{"formula": "Li₄Sr₃Mg₁₃P₄", "sg": "P4/nmm", "xc": "r²SCAN", "unit cell volume [Å³]": 1046, "number of formula units Z": 2}
{"formula": "Cs₃Ni₂Se₄", "sg": "P2₁/m", "xc": "r²SCAN", "volume of the conventional unit cell (18 atoms) [Å³]": 605.9}
{"formula": "Pd₅Be₄P", "sg": "P4/mmm", "xc": "r²SCAN", "unit cell volume (Z = 2) [Å³]": 253.2}
{"formula": "Mn2As3P5", "sg": "P1", "xc": "GAM", "conventional cell volume (10 atoms) [Å³]": 153.3}
{"formula": "Ca₉Bi₂Te₆", "sg": "Cmc2₁", "xc": "r2SCAN+rVV10", "unit cell volume [Å³]": 2258, "number of formula units Z": 4}
{"formula": "SnGeSi6", "sg": "Cm", "xc": "HSE", "unit-cell volume [Å³]": 351.8, "number of formula units Z": 2, "volume per atom [Å³]": 21.99}
{"formula": "Ag₁₃Ga₂", "sg": "P1̄", "xc": "r²SCAN", "unit cell volume (15 atoms) [Å³]": 256.2}
{"formula": "Zr2InC MAX phase", "sg": "P63/mmc", "xc": "r²SCAN", "volume of the conventional unit cell [Å³]": 147.3, "number of atoms in the cell": 8, "volume per atom [Å³]": 18.41}
{"formula": "CoNiAg₄", "sg": "P4/mmm", "xc": "EAM (force field)", "cell volume [Å³]": 91.92, "number of formula units Z": 1}
{"formula": "defect chalcopyrite CoGa₂S₄", "xc": "r²SCAN", "conventional cell volume (14 atoms) [Å³]": 289.4, "volume per atom [Å³]": 20.67}
{"formula": "Ca₂Sc₃GaTe₈", "sg": "Pm", "xc": "GGA-PBEsol", "unit-cell volume (14 atoms) [Å³]": 437.4}
{"formula": "PbHgSTe", "sg": "Pmm2", "xc": "Hartree-Fock+SOC", "unit cell volume [Å³]": 306.7, "number of atoms in the cell": 8}